Calculated properties

crystal, symmetry, theory, remark, result
BaAg2Sn2, Fmmm, MS-PBEl, -, unit cell volume 536.3 Å³; number of formula units Z 4
Cu4FeIn3Te8, P-4, r²SCAN, -, unit cell volume 469.1 Å³; number of formula units Z 1
K3Fe2Co10As36, P1, r²SCAN, -, unit cell volume (51 atoms) 854.2 Å³
La2PdAu3As4, P-4m2, r²SCAN, -, unit cell volume 213.3 Å³; number of atoms in the cell 10
Fe2Pt3, I4/mmm, MACE-MPA-0 (machine-learned potential), -, unit cell volume 143.8 Å³; number of atoms in the cell 10
Zr2Ti5N8, P-1, r²SCAN, -, unit cell volume 161.0 Å³; number of atoms in the cell 15; volume per atom 10.73 Å³
L21 Cu2CoSn, -, r²SCAN, -, unit cell volume 225.1 Å³; number of formula units Z 4
LiNO3, R3m, GGA-PBEsol, -, "unit cell volume (hexagonal axes, 15 atoms) 166.3 Å³"
Tl2AgSbSe4, I-42m, r²SCAN, -, unit cell volume (16 atoms) 459.2 Å³; volume per atom 28.70 Å³
L12 Mn3Ir, Pm-3m, GGA-PBEsol, -, unit cell volume 47.48 Å³; number of formula units Z 1; volume per atom 11.87 Å³
Pt3Pb2TeS, R3m, GGA-PBE, -, unit cell volume (hexagonal axes) 500.4 Å³; number of atoms in the cell 21
Ra2PaTiO6, Fm-3m, r²SCAN, -, unit cell volume 626.0 Å³; number of atoms in the cell 40; volume per atom 15.65 Å³
NbSe3, P2_1/m, SCAN, -, unit cell volume (Z = 6) 534.2 Å³
Hg2Mg3STe3Se, Pm, MACE-MPA-0 (machine-learned potential), -, unit cell volume 642.8 Å³; number of formula units Z 2; volume per atom 32.14 Å³
epsilon-InSe, P-6m2, r2SCAN+D3(BJ), -, unit cell volume (Z = 4) 236.6 Å³
K4Ca4AsP3, Amm2, PET-OMat-S (machine-learned potential), -, unit cell volume 775.1 Å³; number of atoms in the cell 24; volume per atom 32.29 Å³
LiLuAg, P-62m, GGA-PBEsol, -, unit cell volume (9 atoms) 182.8 Å³
HfIrRhNi, Pmmm, r²SCAN, -, unit cell volume 57.65 Å³; number of formula units Z 1
LaAl, Cmcm, r²SCAN, -, unit cell volume (Z = 8) 425.1 Å³
V6Al2C, Immm, DFT-LDA, -, unit cell volume 222.6 Å³; number of atoms in the cell 18
DyMoO4, I41/a, r²SCAN, -, unit cell volume 297.1 Å³; number of atoms in the cell 24; volume per atom 12.38 Å³
RbMgBi, P4/nmm, GGA-PBE, -, unit cell volume (Z = 2) 221.9 Å³
CuVOTe, P4/nmm, CHGNet 0.3.0 (machine-learned potential), -, unit cell volume 133.5 Å³; number of atoms in the cell 8
CrPd4, I4/m, HSE, not the ground state, unit cell volume (10 atoms) 150.7 Å³